Computed values

1. larnite (dicalcium silicate): r²SCAN magnetic moment per formula unit 0.00 μB
2. Ta₃WC₃ [P4/mmm, #123]: r²SCAN magnetic moment per formula unit 0.00 μB
3. LiZn₂ [Cmmm, #65]: r²SCAN magnetic moment per formula unit 0.00 μB
4. CdV₂SBr₄ [P-3m1, #164]: r2SCAN+rVV10 magnetic moment per formula unit 0.00 μB
5. TcBe2 [P63/mmc]: GGA-PBE magnetic moment per formula unit 0.00 μB
6. SrGeTeO₆ [P312, #149]: GGA-PBE magnetic moment per formula unit 0.00 μB
7. K₄SrU₃O₁₂ [Im-3m, #229]: r²SCAN magnetic moment per formula unit 0.00 μB
8. Mg₂CdZnS₄ [Pmn2₁, #31]: r2SCAN+rVV10 magnetic moment per formula unit 0.00 μB
9. Nb3TeSe2Cl3 [Cm]: r2SCAN+rVV10 magnetic moment per formula unit 0.00 μB
10. Na₂MnGeS₄ [I-4, #82]: DFT-LDA magnetic moment per formula unit 0.00 μB
11. PbDy₄Te₃ [Cmmm, #65]: r²SCAN (remark: 4f moments left out) magnetic moment per formula unit 0.00 μB
12. Pb₂Mn₂S₃Te [Pm, #6]: HSE magnetic moment per formula unit 0.00 μB
13. FeCo₇ [P-6m2, #187]: DFT-LDA magnetic moment per formula unit 13.51 μB
14. MnCo₃Ga₂ [P-3m1, #164]: TPSS (remark: other calculations of this phase find no net moment) magnetic moment per formula unit 4.63 μB
15. Fe₄O₅ [Cmcm, #63]: HSE (remark: not the ground state) magnetic moment per formula unit 18.0 μB
16. Mg₂₄Zn₄Ni₃SnO₃₂ [I4/mmm, #139]: r2SCANh (remark: the magnetic order is undecided) magnetic moment per formula unit 2.00 μB
17. PtMn [Pm-3m]: r2SCAN-L (remark: not the ground state) magnetic moment per formula unit 4.52 μB
18. Sc₃Se₄ [I4/mmm, #139]: r²SCAN magnetic moment per formula unit 0.00 μB
19. Y₂Ru₂Si [C2/c, #15]: r²SCAN magnetic moment per formula unit 0.00 μB
20. CrTeSe4 [P2/m]: DFT-LDA magnetic moment per formula unit 2.14 μB
21. chalcopyrite CuBS₂: r2SCAN+rVV10 magnetic moment per formula unit 0.00 μB
22. cotunnite-type CaH2 [Pnma]: r2SCAN+rVV10 magnetic moment per formula unit 0.00 μB
23. Nb3N5 [C2/m]: r²SCAN magnetic moment per formula unit 0.00 μB
24. Fe₃Co₅ [I4/mmm, #139]: HISS (remark: another spin order may be lower) magnetic moment per formula unit 19.01 μB